Simulation summary

| Crystal | Symmetry | Theory | Remark | Result |
|---|---|---|---|---|
| AuLi2Cl3 | R-3m | r²SCAN | - | cell volume V (hexagonal axes) 355.7 Å³; number of atoms in the cell 18; volume per atom 19.76 Å³ |
| Bi6Se5 | C2/m | GAM | - | unit cell volume 729.2 Å³; number of atoms in the cell 22 |
| LiSn2O6H3 | Cm | r2SCAN+rVV10 | - | unit cell volume (Z = 2) 240.0 Å³ |
| Zr5Ir | Cmmm | PET-OMat-S (machine-learned potential) | - | volume of the unit cell (12 atoms) 247.4 Å³ |
| LiHF2 | R-3m | GGA-PBEsol | - | cell volume V (hexagonal axes) 101.6 Å³; number of formula units Z 3 |
| V2NbTlO8 | Pnma | r²SCAN | - | unit cell volume 743.0 Å³; number of formula units Z 4 |
| RuAg2Br6 | R-3 | r2SCAN+D3(BJ) | - | cell volume (hexagonal axes, 27 atoms) 705.1 Å³ |
| TiSSe | P3m1 | LDA | - | cell volume 169.0 Å³; number of formula units Z 3 |
| Zn2AgPt2Gd | Imm2 | PET-OMat-S (machine-learned potential) | - | cell volume V 210.9 Å³; number of atoms in the cell 12 |
| CsO (cesium peroxide) | Immm | LDA | - | cell volume 188.6 Å³; number of atoms in the cell 8 |
| MnFe7(PO4)8 | Pm | r2SCAN+U | - | cell volume V (Z = 1) 550.1 Å³ |
| NiVTiSi3 | Amm2 | r²SCAN | - | cell volume V (Z = 2) 153.9 Å³ |
| CrRu2Ir5 | Fmm2 | r²SCAN | - | cell volume (32 atoms) 442.9 Å³ |
| NiLi | Pm-3m | GGA-PBE | - | cell volume V (2 atoms) 22.35 Å³ |
| KBiS2 | Imma | r²SCAN | - | volume of the unit cell (32 atoms) 843.6 Å³; volume per atom 26.36 Å³ |
| SnZn2CdTe4 | R3m | r2SCAN+rVV10 | - | volume of the conventional unit cell (hexagonal axes, 48 atoms) 1480 Å³; volume per atom 30.84 Å³ |
| TlKRb2Cl4 | P2/m | MACE-MPA-0 (machine-learned potential) | - | cell volume 284.8 Å³; number of atoms in the cell 8; volume per atom 35.60 Å³ |
| Hf2Te2H3F | Fmmm | GGA-PBEsol | - | unit cell volume (Z = 4) 683.8 Å³ |
| Ga3NAs2 | I-4m2 | LDA | - | unit cell volume (12 atoms) 213.9 Å³ |
| zinc-blende indium(III) antimonide | - | GGA-PBEsol | - | volume of the unit cell (8 atoms) 274.4 Å³; volume per atom 34.30 Å³ |
| CuO | Fm-3m | GGA-PBEsol | - | cell volume V (8 atoms) 72.92 Å³ |
| In2BaSe2Te2 | Cccm | r2SCAN+D3(BJ)-ATM | - | unit-cell volume (28 atoms) 980.5 Å³ |
| AlGa2NAs2 | Imm2 | MACE-MPA-0 (machine-learned potential) | doubtful: it relaxed to a cell whose proportions differ from the given one's by over 8% | volume of the unit cell (12 atoms) 221.9 Å³ |
| Tl2CaTe2 | R-3m | rev-vdW-DF2 | - | cell volume V (hexagonal axes) 521.1 Å³; number of formula units Z 3 |
| In3AsSe2S | Cm | HSE06+D3 | - | volume of the unit cell (Z = 2) 373.7 Å³ |
| ordered Ga0.7Al0.3 | P-1 | r²SCAN | - | unit cell volume (10 atoms) 177.4 Å³; volume per atom 17.74 Å³ |
| LaPdZnGa2 | I-4m2 | SevenNet-0 (machine-learned potential) | - | volume of the unit cell 199.2 Å³; number of formula units Z 2 |
| Mn2HfGeN4 | Cm | r²SCAN | not the ground state | cell volume V (16 atoms) 238.2 Å³ |
| TlAuZr | F-43m | r²SCAN | - | unit cell volume (Z = 4) 276.6 Å³ |
| Sb2S2Se | R3m | LDA | - | unit-cell volume (hexagonal axes, Z = 3) 351.6 Å³ |
| C3H5KN2O5 | Pnnm | r2SCAN+rVV10 | - | cell volume (64 atoms) 635.5 Å³ |
| TaSnCuS5 | P21/m | r2SCAN+rVV10 | - | volume of the unit cell 334.4 Å³; number of formula units Z 2; volume per atom 20.90 Å³ |